nickel tetrafluoride (C2/m) / r²SCAN+U+rVV10 / magnetic Curie temperature 5.3 K / magnetic transition temperature (MFA) 14 K / Curie-Weiss temperature θCW 14 K / spin wave (SW) bandwidth WSW 5.7 meV
Y3NiAg (C2/m) / r2SCAN / magnetic Curie temperature 25 K / magnetic transition temperature (MFA) 41 K / Curie-Weiss temperature θCW 41 K / spin wave (SW) bandwidth WSW 164 meV
CdCr2SeS3 (Imm2) / r2SCAN / magnetic Curie temperature 129 K / magnetic transition temperature (MFA) 255 K / Curie-Weiss temperature θCW 254 K / spin wave (SW) bandwidth WSW 69 meV / spin-wave stiffness constant D 46 meV Å² / exchange stiffness A 0.79 pJ/m
Sc5Co2Sb (I4/mcm) / r2SCAN / magnetic Curie temperature 118 K / magnetic transition temperature (MFA) 353 K / Curie-Weiss temperature θCW 353 K / spin wave (SW) bandwidth WSW 323 meV
Cu2RuCl6 (R-3) / r2SCAN / magnetic Curie temperature 157 K / magnetic transition temperature (MFA) 213 K / Curie-Weiss temperature θCW 213 K / spin wave (SW) bandwidth WSW 79 meV
Rb3IrF7 (Cm) / r2SCAN / magnetic Curie temperature 0.40 K / magnetic transition temperature (MFA) 0.72 K / Curie-Weiss temperature θCW 0.72 K / spin wave (SW) bandwidth WSW 0.92 meV / spin-wave stiffness constant D 1.1 meV Å² / exchange stiffness A 0.00 pJ/m
Ca2ZrVO6 (P2_1/c) / r²SCAN+U / magnetic Curie temperature 19 K / magnetic transition temperature (MFA) 27 K / Curie-Weiss temperature θCW 27 K / spin wave (SW) bandwidth WSW 32 meV / spin-wave stiffness constant D 52 meV Å² / exchange stiffness A 0.18 pJ/m
AgV2S4 (C2/m) / r2SCAN / magnetic Curie temperature 357 K / magnetic transition temperature (MFA) 713 K / Curie-Weiss temperature θCW 713 K / spin wave (SW) bandwidth WSW 434 meV
RbSn2VBr8 (P-1) / r²SCAN+U+rVV10 / magnetic Curie temperature 2.1 K / magnetic transition temperature (MFA) 3.0 K / Curie-Weiss temperature θCW 3.0 K / spin wave (SW) bandwidth WSW 1.6 meV / spin-wave stiffness constant D 6.3 meV Å² / exchange stiffness A 0.01 pJ/m
cubic perovskite barium ruthenate (Pm-3m) / r2SCAN / magnetic Curie temperature 462 K / magnetic transition temperature (MFA) 750 K / Curie-Weiss temperature θCW 750 K / spin wave (SW) bandwidth WSW 519 meV; vs experimental value: Curie temperature 60 K (cubic perovskite, synthesised at 18 GPa)
FrNiCoF6 (Imma) / r²SCAN+U / magnetic Curie temperature 91 K / magnetic transition temperature (MFA) 183 K / Curie-Weiss temperature θCW -286 K / spin wave (SW) bandwidth WSW 61 meV / spin-wave stiffness constant D 151 meV Å² / exchange stiffness A 0.87 pJ/m
ZrV4Mn5 (P4/mmm) / r2SCAN (remark: may be wrong, to judge by measurements) / magnetic Curie temperature 2760 K / magnetic transition temperature (MFA) 3760 K / Curie-Weiss temperature θCW -5970 K / spin wave (SW) bandwidth WSW 889 meV